First-principles data

FePt6Zn (space group P4/mmm) by r²SCAN -> states at the Fermi level 0.77 per eV per atom
Ba₄RhI₄ (space group #12) by r2SCAN+rVV10 -> daylight through a 10 nm film 64 %, width of hyperbolic range 0.44 eV, mean interband ε2 from 800 to 2500 nm 2.5
Ni₂SnTe₃ (space group #164) by r2SCAN+rVV10 -> permittivity at 633 nm (ε1) -9.2, permittivity at 633 nm (ε2) 20
Au₃In₃Sn (space group #148), (101̄1) slab, t_film = 13.1 Å by r²SCAN -> work function 4.2 eV
Al6P2AsSb3 (space group P3m1), +1.5% biaxial strain in the (11-20) plane by PBEsol -> lowest optical phonon at the zone centre (negative if imaginary) 34.42 cm⁻¹
CaRhPtGe2 (space group I-4m2) by r²SCAN -> unscreened plasma energy of free electrons 4.01 eV, least unscreened plasma energy over polarisations 3.78 eV, lowest plasmon 14.73 eV, plasmonic quality −ε1/ε2 at 633 nm 0.20, sunlight absorbed by an opaque piece 45 %, daylight through a 10 nm film 36 %
USbSe₄ (space group #12) by r2SCAN+rVV10 -> electrons per atom (filled shells, Se 4p) 4.3, band centre from the valence band top (filled shells, Se 4p) -2.26 eV
RbGeSbBr₆ (space group #149), point defect Fᵢ×, 27-site supercell by HSE06 -> calculated widest gap near the Fermi level 2.458 eV, calculated gap between filled and empty levels 0.019 eV, largest spin moment on one atom 0.056 μB
LiInHfCl₆ (space group #163) by r2SCAN+rVV10 -> energy above hull 30 meV/atom, cohesive energy 4.01 eV/atom, density 3.45 g/cm³, formation energy with spin-orbit coupling -1.911 eV/atom
V₂CoNiSi₂ (space group #164), 2/2 superlattice by PBEsol -> density of states within about 0.4 eV of the Fermi level 0.968 states/eV per atom
amorphous Zn60In40 oxide by r2SCAN+rVV10 (remark: a learned potential made the glass) -> density 6.16 g/cm³
ZrNb₂Co (space group #11) by r²SCAN -> formation energy 0.0 eV/atom
gadolinium oxyselenide (Gd₂O₂Se) (space group #164) by r²SCAN -> isochoric specific heat at 298 K 0.257 J/(g K)
Sc₂WN₄ (space group #227) by r²SCAN -> density 6.43 g/cm³, energy above competing phases 38 meV/atom, cohesive energy 6.43 eV/atom
In₃AlAs₂Sb₂ (space group #156) by PET-MAD-S 1.6 (machine-learned potential) -> bulk modulus 51 GPa
YAgTe₂ (space group #156) by r2SCAN+rVV10 -> rms displacement along one axis at 0 K (Ag) 0.052 Å, rms displacement along one axis at 0 K (Y) 0.045 Å, rms displacement along one axis at 0 K (Te) 0.041 Å
C₁₀H₁₀Cl₂N₂ (space group #2) by r2SCAN+rVV10 -> elastic constant (C24) -1.9 GPa, elastic constant (C25) -1.0 GPa, elastic constant (C26) -1.3 GPa, elastic constant (C34) -1.4 GPa, elastic constant (C35) 0.6 GPa, elastic constant (C36) 1.3 GPa
TaRuAs (space group Pnma) by r²SCAN -> electrons per atom (filled shells, As 4p) 3.5, band centre from the Fermi level (filled shells, As 4p) -5.73 eV
MgCd₄S₂Te₃ (space group #160) by r²SCAN -> electron effective mass 0.13 m_e
MgZn2-type BaMg₂ by r2SCANh -> calculated band gap 0.0 eV
C16H16N2O2S2 (space group C2/c) by r2SCAN+rVV10 -> energy above hull 189 meV/atom, cohesive energy 4.92 eV/atom, density 1.45 g/cm³
Ba4SbTe2Cl (space group I4/mmm) by r²SCAN -> volume 43 Å³/atom
Na₂CaHfTe₄ (space group #10), -0.8% (001) biaxial strain by HISS+SOC -> volume 30 Å³/atom
AuHf₃₀SbC₁₅Br₂₉ (space group #8), (0 0 1) slab by the study of adsorption in HSE06+D4 (starting from r2SCAN's structures) -> adsorption energy of H by HSE06+D4 -0.60 eV, adsorption energy of OH by HSE06+D4 0.09 eV, adsorption energy of H less that of OH by HSE06+D4 -0.69 eV
Ni₆RhPt₅ (space group #71) by r²SCAN -> resistivity times mean free path along worst axis 7.25 ×10⁻¹⁶ Ω m², spin polarisation of current 22 %
Sr2ScRuO6 (space group Fm-3m) by r²SCAN -> electron effective mass 0.71 m_e
Co₄P₄Se₃S (space group #146) by HSE06 (remark: doubtful: two programs disagree under PBEsol) -> electron effective mass 1.77 m_e
CaLu₂O₄ (space group #63) by r²SCAN -> quadrupole coupling size (Lu) 1170 MHz, highest NQR line (Lu) 238 MHz
Nb₇W (space group #139) by r²SCAN -> interband ε2 (0.5 eV) 45, interband ε2 (0.75 eV) 13, interband ε2 (1 eV) 9.0, interband ε2 (1.25 eV) 11, interband ε2 (1.5 eV) 15, interband ε2 (2 eV) 20
HfSiTe₄ (space group #36) by r2SCAN+rVV10 -> elastic constant (C11) 96.8 GPa, elastic constant (C12) 14.3 GPa, elastic constant (C13) 15.0 GPa, elastic constant (C22) 32.1 GPa, elastic constant (C23) 16.0 GPa, elastic constant (C33) 84.3 GPa
ordered AlAs₀.₂Sb₀.₈ (space group #160), uniaxial ε_[11̄00] = +3%, ε⊥ = 0 by LDA -> energy relative to the unstrained cell 7.663 meV/atom, uniaxial stress, positive in tension 2.979 GPa
Ag₃Cu₃P₂S₈ (space group #1), point defect Agᵢ by HSE06 -> transition level above valence band (+1/-1) 1.98 eV, transition level below conduction band (+1/-1) 0.35 eV